* monoclinic Ni1 O4 V1 (C2/m, no. 12), at 300 K: r²SCAN+U cubic forces at classical thermal displacements percent of harmonic 15, four phonon percent of heat carrying phonons scattering 8, tunnelling percent of conductivity 5